Calculated properties

crystal; symmetry; system; method; remark; result
BaCrS₂; No. 129; -; r2SCAN+DMFT at 600 K with a fixed double counting, paramagnetic; -; "paramagnetic DMFT band gap 0.0 eV; maximum DMFT instantaneous local moment √⟨m_z²⟩ 3.88 μ_B; largest dynamically screened local magnetic moment along a single axis in the paramagnetic phase (DMFT) 3.70 μ_B"
Ti₄Mo₅Al₂₃; No. 123; neutral molybdenum-site vacancy, Mo-rich regime; r²SCAN; -; E_f -0.03 eV
Ba3ThSe5S2; Imm2; Br on S's site; r2SCAN+rVV10 with HSE06 band edges; -; free-to-bound emission linewidth at 300 K (electron capture in charge state 0) 0.42 eV
Y₂NiTiO₆; No. 14; T = 600 K; r2SCAN+U; -; "lattice contribution to the thermal conductivity parallel to a 2.9 W/mK; lattice thermal conductivity along [010] 2.8 W/mK; κ_lat (c axis) 2.8 W/mK"
TiMnFePt; No. 47; -; r²SCAN; doubtful; cell volume per atom 14.1 Å³/atom
C12H8Br2S; Pc; -; r2SCAN+rVV10; -; "m_e*[010] 4.2 m0; effective electron mass in the c direction 4.7 m0; electron effective mass m* parallel to the reciprocal axis a* 41 m0"
rhodium(001)/polar orthorhombic hafnia-type zirconia(100) interface; -; -; r2SCAN+rVV10; -; interfacial separation 1.54 Å
Ag5ScSe4; C2/m; -; r²SCAN; -; density of states at the Fermi level 0.043 per eV per atom
PbInPuCl₆; No. 163; -; r2SCAN+rVV10 shifted to the HSE06 gap; -; "n_∞ 1.83; electronic dielectric constant 3.34; index of refraction n for 589 nm light 1.87; birefringence in the long-wavelength limit 0.053; birefringence at 589 nm 0.056; Abbe coefficient 29"
Cu₂CdSiTe₄; No. 39; -; PBEsol+D3(BJ); -; enthalpy of formation -0.04 eV per atom
Ce₂Zn₅Sn; No. 63; -; r²SCAN; -; "hyperbolic bandwidth 0.00 eV; absorptive part ε_2 of the interband dielectric function averaged from 800 to 2500 nm 36"
La₅S₆; No. 12; -; r2SCAN+rVV10; -; "real part ε_1 of the complex permittivity for 633 nm light 1.6; imaginary part of the dielectric function at 633 nm 1.4"
Ag₂HgSnTe₃S; No. 8; fluorine-for-sulfur substitution, growth conditions most conducive to defect formation; r2SCAN+rVV10 with HSE06 band edges; further charges may be stable; formation energy with the Fermi level at midgap 1.23 eV
Rb4HI3; Pm-3m; -; GGA-PBEsol; doubtful: the cell and its end members may not have kept one structure; mixing enthalpy with respect to Fm3̄m RbI and Fm3̄m RbH 62.84 meV/atom
Li3La2PaSe6; C2/m; -; r2SCAN+rVV10; -; net spin moment 0.00 μ_B/atom
Pd5AgP; P4/mmm; -; r²SCAN; -; "reflectivity (450 nm) 51 %; reflectivity (550 nm) 55 %; reflectivity (633 nm) 57 %; reflectivity (650 nm) 58 %"